First-principles data

* La2GaGe in Amm2: r2SCAN resistivity–mean free path product along the worst axis 61.9 ×10⁻¹⁶ Ω m², degree of spin polarization of the current 69 %
* La8CoIr2 in C2/m: r2SCAN resistivity–mean free path product along the worst axis 40.7 ×10⁻¹⁶ Ω m²
* ScNb2C3 in Pnma: r2SCAN resistivity–mean free path product along the worst axis 23.2 ×10⁻¹⁶ Ω m²
* Zr5Si2Sb in I4/mcm: r2SCAN resistivity–mean free path product along the worst axis 24.7 ×10⁻¹⁶ Ω m²
* BaTiCuAs2 in I-4m2: r2SCAN resistivity–mean free path product along the worst axis 58.1 ×10⁻¹⁶ Ω m², degree of spin polarization of the current 43 %
* Sr3Au8 in Immm: r2SCAN resistivity–mean free path product along the worst axis 37.9 ×10⁻¹⁶ Ω m²
* Hg3SnH4 in P-1: r2SCAN resistivity–mean free path product along the worst axis 28.8 ×10⁻¹⁶ Ω m²
* Zr3P in P4_2/n: r2SCAN resistivity–mean free path product along the worst axis 37.9 ×10⁻¹⁶ Ω m²
* Fe10GaAl5 in I422: r2SCAN resistivity–mean free path product along the worst axis 25.0 ×10⁻¹⁶ Ω m², degree of spin polarization of the current 54 %
* Ti5NbSn2 in I4/mmm: r2SCAN resistivity–mean free path product along the worst axis 27.5 ×10⁻¹⁶ Ω m²
* Rh2Ir3Pt2 in Cmmm: r2SCAN resistivity–mean free path product along the worst axis 9.46 ×10⁻¹⁶ Ω m²
* Sc8RhCu2 in C2/m: r2SCAN resistivity–mean free path product along the worst axis 67.6 ×10⁻¹⁶ Ω m²